DFT results

Crystal, Symmetry, Case, Method, Remark, Result
PbSnOs, "Ima2, orthorhombic", -, DFT-PBEsol, -, formation energy 0.36 eV per atom
TaCu5, P-62m, +2% uniaxial strain along [0001], DFT-PBEsol, -, cell volume per atom 12.6 Å3/atom
Ti5Nb2Rh, Fmm2, -, DFT-r2SCAN, -, lightness in the CIE L*a*b* color space 82; CIE a* -3; CIELAB b* 4; colour coordinate C* (CIELAB) 5
SnNi₅, "C2/m, monoclinic", without spin polarization, DFT-PBEsol, -, density of states N(E) averaged over approximately E_F ± 0.4 eV 1.482 states/eV per atom; total energy relative to the FM-initialised calculation 0.01 meV per Ni atom
Pd₂Rh₂Sr₃Sb₄, "P3̄m1, trigonal", -, r2SCAN+rVV10, -, DOS at E_F 0.50 per eV per atom
AuCa₂N, "R3̄m, rhombohedral", -, DFT-r2SCAN, -, band gap pressure coefficient -38.0 meV/GPa; calculated band-gap deformation potential dE_g/d ln V 2.32 eV; calculated volume deformation potential of the minimum direct band gap 2.32 eV; bulk modulus of elasticity 61.1 GPa
TlUBr6, Cc, -, r2SCAN+rVV10 shifted to the HSE06 gap, -, principal refractive index at 589 nm (axis inclined 3° to c) 2.04; refractive index at 589 nm nearly normal to the bc plane 2.07; index of refraction for b-polarized light (589 nm) 2.08
boron disulfide (BS₂), "P2₁/c, monoclinic", -, r2SCAN+rVV10 and r2SCAN, -, Fröhlich coupling constant α for holes 0.327; polaronic binding energy of a hole 30 meV; effective LO phonon energy ħω_LO 94 meV
ordered Ba₀.₅Sr₄Ca₀.₅Be₂TiN₆, "P4/nmm, tetragonal", -, DFT-r2SCAN, -, net magnetic moment μ 0.00 μB/atom
magnesium monoxide (MgO), -, magnesium divacancy (V_Mg–V_Mg), DFT-HSE06, the host may rearrange around v_Mg–v_Mg(+1); a lower state of v_Mg–v_Mg(+1) may be missing, "E_bind (E_F at the VBM, energy cost of separating the pair) 0.86 eV"
magnesium orthogermanate (Mg₂GeO₄), "Pnma, orthorhombic", Mg on the Ge site (Mg_Ge), r2SCAN with HSE06 band edges, further charges may be stable, no. of unpaired e⁻ (charge 0) 2; no. of unpaired e⁻ (charge -1) 1; no. of unpaired e⁻ (charge -2) 0.00
P63/mmc BaNiO3(11-20) on Pm-3m CsHgF3(110), -, -, r2SCAN+rVV10 with HSE06 band edges, -, valence band offset of BaNiO₃ with respect to CsHgF₃ 0.11 eV; conduction band offset of BaNiO₃ with respect to CsHgF₃ 0.98 eV
pyrite-type GeN2, Pa-3, at 600 K, DFT-r2SCAN, -, heat-carrier mean free path (median) 100 nm; median group speed of heat-conducting phonon modes 6.1 km s⁻¹; thermal-conductivity-weighted median phonon lifetime 17 ps
NbBa₃O₆, "P1, triclinic", -, DFT-r2SCAN, -, bulk modulus K 84 GPa
HfCu₂Ba₂S₅, "C2/m, monoclinic", T/K = 300, DFT-r2SCAN, -, heat-carrier mean free path (median) 17 nm; median group speed of heat-conducting phonon modes 2.1 km s⁻¹; thermal-conductivity-weighted median phonon lifetime 8.1 ps
Na(111)/Bi₂TeO₆(110) interface, -, -, r2SCAN+rVV10 with HSE06 band edges, this method failed a lab check: a barrier's change between two metals on one substrate, Schottky barrier to the conduction band 0.128 eV; Schottky barrier to the valence band 2.84 eV
InNbZr₆, "Pm3̄, cubic", -, DFT-r2SCAN, -, single-crystal elastic constant C11 151 GPa; single-crystal elastic constant C12 76.0 GPa; single-crystal elastic constant C44 29.4 GPa
Pt₃Ni₂Ge, "Cmmm, orthorhombic", -, DFT-r2SCAN, -, maximum spin moment within an atomic sphere 1.06 Bohr magnetons
protactinium(V) oxybromide (PaOBr₃), "C2/m, monoclinic", -, r2SCAN+rVV10 and r2SCAN, -, ν of the strongest IR band 339 cm^-1; highest infrared intensity among the vibrational modes 1683 km/mol; total IR intensity 2677 km/mol; largest ω_LO among the polar modes 538 cm^-1
HfO2, Pca21, Nb on Hf's site, DFT-HSE06, -, zero-phonon energy for hole capture at a centre of charge 0 3.59 eV; relaxation energy for hole capture in charge state 0 0.96 eV; mean phonon energy ħω for hole capture at q = 0 74 meV; lower-bound Huang-Rhys factor for capture of a hole by the defect with charge 0 13.0; classical hole capture barrier (q = 0) 1.81 eV; vertical emission energy for radiative hole capture by the 0 state 2.63 eV
chalcopyrite cadmium silicon diphosphide, -, without spin polarization, DFT-r2SCAN, -, cell volume per atom 21.2 Å3/atom
AlCa₃N, "Pm3̄m, cubic", -, DFT-r2SCAN, -, crystal density 2.28 g cm⁻³; energy above the lowest-energy combination of other phases 78 meV atom⁻¹; E_coh 3.52 eV per atom; Fermi-level density of states 0.60 per eV per atom
Hf(101̄0) contact to single-layer SnSe, -, -, r2SCAN+rVV10 with HSE06 band edges, "the sheet didn't stay whole; this method failed a lab check: a barrier's change between two contacts, against spectra", Schottky barrier to the conduction band 0.825 eV; Schottky barrier to the valence band 0.72 eV
tetragonal bismuth(III) oxyiodide, -, -, DFT-HSE06, -, maximum phonon frequency at Γ with the non-analytical term correction 508 cm^-1